Simulation summary

Pt3Pd7 (C2/m, no. 12)
functional: HSE06
theoretical energy band gap: 0.00 eV